DFT results

compound; symmetry; system; method; remark; result
Ga3Zn2Ba3; Cmcm; -; r²SCAN; -; "R(450 nm) 52 %; R(550 nm) 46 %; R(633 nm) 50 %; R(650 nm) 49 %"
PdTeSe; P2_1/c; -; r2SCAN+rVV10; -; calculated bandgap 0.0 eV
Hf5TaFe4; P4/mmm; -; r²SCAN; -; average volume per atom 16 Å^3/atom
TiOF; P2_1/c; -; r2SCAN+rVV10; -; compression modulus 154 GPa
Bi2S2Te; I4/mmm; -; SevenNet-0 (machine-learned potential); -; formation energy from the elements -0.2 eV atom⁻¹
BaSiTeO6; P312; -; r²SCAN; -; "density 5.14 g cm⁻³; energy relative to competing phases 18 meV atom⁻¹; cohesive energy Ec 5.18 eV atom⁻¹"
AgZn; Cmmm; -; r²SCAN; -; "orbital-resolved DOS at EF for Ag 4d (eV⁻¹ per Ag atom) 0.038; orbital-resolved DOS at EF for Zn 3d (eV⁻¹ per Zn atom) 0.005"
MnCu2Cl6; P2_1/c; -; r2SCAN+U; -; "energy above hull (E_hull) 69 meV atom⁻¹; density 3.40 g cm⁻³"
In3PtLa6; Pnnm; -; r²SCAN; -; "first-neighbor distance r(La–Pt) 2.77 angstrom; first-neighbor distance r(La–In) 3.12 angstrom"
melt-quenched amorphous W0.55Mo0.4N0.05; -; -; r²SCAN; a learned potential made the glass; "density 14.690 g cm⁻³; mean coordination number 12.505; average nearest-neighbor bond length 2.862 angstrom; energy of formation ΔEf 0.349 eV atom⁻¹"
Zn3Pt2Sr3; Cmcm; -; r²SCAN; -; "first-neighbor distance r(Pt–Zn) 2.57 angstrom; first-neighbor distance r(Sr–Zn) 3.11 angstrom"
TaLa2KS4O2; P-1; -; MACE-MPA-0 (machine-learned potential); -; minimum optical phonon frequency ω_min at the Γ point (imaginary modes negative) 59.57 cm^-1
WTe2; P-6m2; -; r2SCAN+rVV10; -; first-neighbor distance r(W–Te) 2.72 angstrom
BaMg2As2O8; R-3; -; r²SCAN; -; "me* (∥ ab) 0.44 m_e; me*[001] 0.51 m_e"
MgN2Cl2; C2/m; -; r2SCAN+rVV10 shifted to the HSE06 gap; -; "RI (long-wavelength limit) 1.58; high-frequency dielectric constant 2.49; index of refraction at 589 nm 1.59; birefringence in the long-wavelength limit 0.083; birefringence at 589 nm 0.085; Abbe's number 59"
α-quartz SiO2; P3_221; pair made of lithium at an interstitial site and magnesium incorporated on the silicon sublattice; PBE0; the host may rearrange around Mg_Si(0); E_bind (> 0 is attractive) for Mg_Si^{0} + Li_i^{+1} -> (Mg_Si–Li_i)^{+1} 0.72 eV
tetragonal LaOF(100) on hexagonal WSe2(0001), fit 2; -; -; r2SCAN+rVV10 with HSE06 band edges; -; "hole barrier from LaOF into WSe2 -0.954 eV; electron barrier from WSe2 into LaOF 4.02 eV"
Co5Mo; P-62m; -; r²SCAN; -; "unscreened plasma frequency 3.90 eV; vF,rms 2.67 ×10⁵ m/s; interconnect figure of merit ρλ 9.39 ×10⁻¹⁶ Ω m²; ħω_p,min 3.69 eV; ωp,max 4.28 eV; ρλ product along the best axis 7.27 ×10⁻¹⁶ Ω m²"
RhRuBaP2; I-4m2; -; r²SCAN; -; "5p-projected electron count per Ba site in the occupied bands 6.0; DOS-weighted average of E − EF over occupied Ba 5p states -14.32 eV; 4d-projected electron count per Ru site in the occupied bands 7.5; DOS-weighted average of E − EF over occupied Ru 4d states -3.31 eV; 4d-projected electron count per Rh site in the occupied bands 8.3; DOS-weighted average of E − EF over occupied Rh 4d states -3.82 eV"
C22H34O4; P-1; -; r2SCAN+rVV10; -; "effective hole mass at 15 degrees from the direction perpendicular to the a–c plane 3.1 m_e; effective mass of holes in a direction inclined at 28° to [11−1] 9.2 m_e; m* of holes at 18° from the c-axis 28 m_e"
hexagonal MgB2(10-11) deposited on fcc Cu(110), fit 2; -; -; r2SCAN+rVV10; -; "work of separation 2.57 J/m^2; d_min (film–substrate) 1.96 angstrom; contact potential difference V_CPD -0.939 eV"
NiFeO5P; Pnma; -; r2SCAN+U; -; "Neel temperature 123 K; mean-field estimate of the ordering temperature 351 K; Curie–Weiss temperature -368 K"
LiGeBS4; I-4; -; r²SCAN; -; "density 2.72 g cm⁻³; energy relative to competing phases 3 meV atom⁻¹; cohesive energy Ec 4.06 eV atom⁻¹"
Cu8Ge; I4/mmm; -; r²SCAN; -; "unscreened plasma frequency 7.14 eV; vF,rms 9.08 ×10⁵ m/s; interconnect figure of merit ρλ 9.00 ×10⁻¹⁶ Ω m²; ħω_p,min 6.93 eV; ωp,max 7.54 eV; ρλ product along the best axis 7.91 ×10⁻¹⁶ Ω m²"